{"formula": "orthorhombic Sr-La-Zn compound Sr2LaZn3", "sg": "Cmmm", "xc": "r2SCAN", "plasma frequency ωp [eV]": 3.09, "rms electron group velocity at EF [×10⁵ m/s]": 3.89, "ρλ [×10⁻¹⁶ Ω m²]": 21.7, "minimum plasma frequency [eV]": 2.18, "maximum Drude plasma frequency [eV]": 3.53, "best-axis ρλ [×10⁻¹⁶ Ω m²]": 16.4}
{"formula": "cubic TiIr3 (110) on a cubic MgAl2O4 (110) substrate", "xc": "r2SCAN+rVV10 with HSE06 band edges", "remark": "this method failed a lab check: a barrier's change between two metals on one substrate", "electron injection barrier [eV]": 3.59, "hole injection barrier [eV]": 3.68}
{"formula": "orthorhombic BiMoN3 (bismuth molybdenum nitride)", "sg": "Ama2", "case": "-2% uniaxial strain parallel to [100]", "xc": "r2SCAN", "calculated minimum direct band gap [eV]": 1.494}
{"formula": "CaSn4Te5", "sg": "Immm", "case": "holes", "xc": "HSE06+SOC", "thermopower S with 1e+18 carriers/cm³ at 300 K [μV/K]": 242, "thermopower S with 1e+19 carriers/cm³ at 300 K [μV/K]": 97, "thermopower S with 1e+20 carriers/cm³ at 300 K [μV/K]": 83}
{"formula": "orthorhombic GaSeCl", "sg": "Pmn21", "xc": "r2SCAN+rVV10", "average Bader volume of Ga [Å3]": 13.5, "average Bader volume of Se [Å3]": 30.8, "average Bader volume of Cl [Å3]": 32.7}
{"formula": "orthorhombic Ba5Sb4 (barium antimonide)", "sg": "Cmce", "case": "C_Sb center, Wyckoff position 8f (0, 0.11, 0.61), at the chemical potential limit most favorable to the defect", "xc": "r2SCAN+rVV10 with HSE06 band edges", "ΔEf(q = +1) with the Fermi energy at the VBM [eV]": 4.26, "ΔEf(q = 0) with the Fermi energy at the VBM [eV]": 3.86, "ΔEf(q = -1) with the Fermi energy at the VBM [eV]": 4.32}
{"formula": "TiV2B4", "sg": "Immm", "xc": "r2SCAN", "abs. cross section per particle volume (small sphere in water, 400–700 nm) [μm²/μm³]": 13, "abs. cross section per particle volume (small sphere in water, 700–1350 nm) [μm²/μm³]": 4.6}
{"formula": "hexagonal CaFeOS", "sg": "P63mc", "xc": "r2SCAN shifted to the HSE06 gap", "ordinary index no at 589 nm (E ⊥ c)": 2.36, "refractive index for 589 nm light polarised parallel to the c-axis": 2.10}
{"formula": "Cd2SeS", "sg": "P3m1", "case": "holes", "xc": "r2SCAN+SOC", "thermopower S with 1e+18 carriers/cm³ at 900 K [μV/K]": 669, "thermopower S with 1e+19 carriers/cm³ at 900 K [μV/K]": 477, "thermopower S with 1e+20 carriers/cm³ at 900 K [μV/K]": 288, "thermopower S with 1e+21 carriers/cm³ at 900 K [μV/K]": 134}
{"formula": "Li3Au3H4F2", "sg": "Cm", "xc": "r2SCAN", "wavenumber of the lowest-lying optical phonon at the Brillouin zone centre (negative if imaginary) [cm^-1]": 53.82, "orientationally averaged electronic relative permittivity εr,∞": 8.152, "static refractive index n(0) averaged over directions": 2.855}
{"formula": "(0 0 1) orthorhombic La-Pt-Ga compound La3Pt4Ga4 surface", "sg": "Immm", "case": "a half-occupied layer of LaPt2 termination above La", "xc": "r2SCAN", "half the trace of the surface stress tensor (tensile positive) [N/m]": 1.6}
{"formula": "monoclinic In3GaAl2As5P", "sg": "Cm", "xc": "HSE06", "average bond length from As to its 4 closest atoms [Å]": 2.541, "average bond length from P to its 4 closest atoms [Å]": 2.499}